cubic Laves phase HfV2
functional: RPBE
spin magnetic moment of V: 0.30 Bohr magnetons